GGA-PBE run on ordered Na0.5Li0.5CuO2 in P-1, #2 finished: bulk modulus K = 69 GPa